DFT results

When the iron niobium sulfide FeNb₂S₆ (space group #12) is calculated with r2SCAN+rVV10, the shortest Fe–S bond length is 2.24 Å and the shortest Nb–S bond length is 2.49 Å. We ran DFT-r2SCAN on the La-Zn-Sn compound La₈Zn₂Sn (space group #12) and found that its shortest La–Zn bond length is 2.96 Å and its shortest La–Sn bond length is 3.41 Å. When the Zr-Ir-Zn compound ZrIr₆Zn₅ (space group #65) is calculated with DFT-r2SCAN, the shortest Ir–Zn bond length is 2.57 Å and the shortest Zr–Ir bond length is 2.70 Å. We ran r2SCAN+rVV10 on CsLuMnSe3 (space group Cmcm) and found that its shortest Mn–Se bond length is 2.47 Å, its shortest Lu–Se bond length is 2.82 Å and its shortest Cs–Se bond length is 3.60 Å. When Ag2S (space group Cmcm) is calculated with DFT-r2SCAN, the shortest Ag–S bond length is 2.42 Å. We ran r2SCAN+rVV10 on the cesium sodium thallium antimonide CsNaTlSb (space group #160) and found that its shortest Na–Sb bond length is 3.00 Å, its shortest Na–Tl bond length is 3.32 Å and its shortest Cs–Tl bond length is 3.90 Å. We ran DFT-r2SCAN on Ti2Rh3Ge (space group Cmmm) and found that its shortest Ti–Rh bond length is 2.65 Å and its shortest Rh–Ge bond length is 2.68 Å. We ran DFT-r2SCAN on YAu8Al2 (space group C2/m) and found that its shortest Au–Al bond length is 2.64 Å and its shortest Y–Au bond length is 3.04 Å. We ran DFT-r2SCAN on the sodium copper hafnium selenide Na₂Cu₂HfSe₄ (space group #12) and found that its shortest Cu–Se bond length is 2.42 Å, its shortest Hf–Se bond length is 2.70 Å and its shortest Na–Se bond length is 2.96 Å. When the Fe-Co-Al compound FeCoAl₂ (space group #51) is calculated with DFT-r2SCAN, the shortest Co–Al bond length is 2.44 Å and the shortest Fe–Al bond length is 2.48 Å. When ZnGe₁₃Si₁₇P (space group #1) is calculated with DFT-r2SCAN, the shortest Si–P bond length is 2.31 Å, the dNN(Si–Si) is 2.34 Å, the shortest Zn–P bond length is 2.35 Å, the shortest Ge–P bond length is 2.38 Å and the shortest Ge–Si bond length is 2.38 Å. When the lanthanum aluminum selenide La₅AlSe₄ (space group #87) is calculated with r2SCAN+rVV10, the shortest La–Al bond length is 3.07 Å and the shortest La–Se bond length is 3.07 Å.